DFT results

We ran AM05 on NaInSe2 [R-3m, rhombohedral] and found that its cell volume (hexagonal axes, Z = 3) is 289.4 Å³.

When EuCo9In2 [P4/mbm, tetragonal] is calculated with PBE+U, the cell volume (24 atoms) is 337.9 Å³ and the volume per atom is 14.08 Å³.

When UCu5Al7 [Imm2] is calculated with r2SCAN, the cell volume is 383.5 Å³, the number of formula units Z is 2 and the volume per atom is 14.75 Å³.

We ran HSE06 on MoO3 [P6_322, hexagonal] and found that its cell volume (8 atoms) is 93.37 Å³ and its volume per atom is 11.67 Å³.

When Tl2TiO5 [Pbam, orthorhombic] is calculated with HSE06, the cell volume (Z = 8) is 814.1 Å³ and the volume per atom is 12.72 Å³.

When Ba3Tb2O5Cl2 [I4/mmm] is calculated with r2SCAN, the cell volume is 493.2 Å³ and the number of formula units Z is 2.

When Zn5S3Se2 [C2, monoclinic] is calculated with PBEsol, the cell volume is 408.1 Å³ and the number of formula units Z is 2.

When Zr5W [Cm] is calculated with r2SCAN, the cell volume is 262.8 Å³, the number of atoms in the cell is 12 and the volume per atom is 21.90 Å³.

When Pb4C3Ge [P-4m2] is calculated with PBEsol, the cell volume is 171.7 Å³ and the number of atoms in the cell is 8.

When Rh2O3 [R-3c, rhombohedral] is calculated with HSEsol, the cell volume (hexagonal axes, 30 atoms) is 304.5 Å³.

When P2O2Se [I4/mmm, tetragonal] is calculated with BEEF-vdW, the cell volume is 131.5 Å³ and the number of formula units Z is 2.

When CuAu-I ordered InGaAs2 [P-4m2] is calculated with SevenNet-0 (machine-learned potential), the cell volume is 106.6 Å³ and the number of formula units Z is 1.

When RhSnPb [Ima2, orthorhombic] is calculated with CHGNet 0.3.0 (machine-learned potential), the cell volume (Z = 4) is 262.1 Å³.

We ran r2SCAN on PtAl4Si [P4/mmm, tetragonal] and found that its cell volume (Z = 1) is 104.2 Å³.

When Ti3NbCN3 [P4/mmm, tetragonal] is calculated with HSE06, the cell volume (Z = 1) is 78.33 Å³.

We ran PBE on Cu4AlGa3O8 [P-3m1, trigonal] and found that its cell volume is 178.1 Å³ and its number of formula units Z is 1.

When CaRuAs [P-6m2, hexagonal] is calculated with SevenNet-l3i5 (machine-learned potential), the cell volume is 64.18 Å³ and the number of atoms in the cell is 3.

We ran PET-OMAD-S+D3(BJ) (machine-learned potential) on Mg3I5Cl [P31m] and found that its cell volume is 267.6 Å³ and its number of atoms in the cell is 9.

We ran PBEsol on ScMn5Sn2C2 [I4/mmm] and found that its cell volume is 274.6 Å³ and its number of formula units Z is 2.

When AlB2-type NbB2 [P6/mmm] is calculated with LDA, the cell volume (3 atoms) is 26.91 Å³.

We ran PET-MAD-S 1.6 (machine-learned potential) on Si-III and found that its cell volume is 293.6 Å³, its number of atoms in the cell is 16 and its volume per atom is 18.35 Å³.

When Nd4CdS5F4 [P4/nmm, tetragonal] is calculated with r2SCANh, the cell volume is 513.5 Å³, the number of atoms in the cell is 28 and the volume per atom is 18.34 Å³.

We ran r2SCAN on CaPd4Sn12 [Im-3] and found that its cell volume is 845.9 Å³ and its number of formula units Z is 2.

When WCoSi [F-43m, cubic] is calculated with PBEsol, the cell volume (Z = 4) is 166.3 Å³ and the volume per atom is 13.86 Å³.

When YScRh2 [Fm-3m, cubic] is calculated with r2SCAN, the cell volume (16 atoms) is 292.0 Å³ and the volume per atom is 18.25 Å³.

We ran HSEsol on AgZn2GaS4 [I-42m, tetragonal] and found that its cell volume (16 atoms) is 321.4 Å³ and its volume per atom is 20.09 Å³.

When Ag3Cd3Ga11Te20 [R3, rhombohedral] is calculated with r2SCAN+rVV10, the cell volume (hexagonal axes, Z = 3) is 3337 Å³ and the volume per atom is 30.06 Å³.

When LiZrIrSn [F-43m, cubic] is calculated with r2SCAN+D3(BJ), the cell volume is 265.3 Å³ and the number of atoms in the cell is 16.

When Pd3S4Cl2 [C2/m] is calculated with r2SCAN, the cell volume is 391.5 Å³ and the number of formula units Z is 2.

We ran PBEsol on InAlBP3 [Pmn21] and found that its cell volume is 221.0 Å³ and its number of formula units Z is 2.

When NaCl-type HfC is calculated with PBEsol, the cell volume is 97.93 Å³ and the number of formula units Z is 4.

We ran r2SCAN+U on Mg30SnVO32 [P4/mmm, tetragonal] and found that its cell volume is 615.0 Å³, its number of atoms in the cell is 64 and its volume per atom is 9.610 Å³.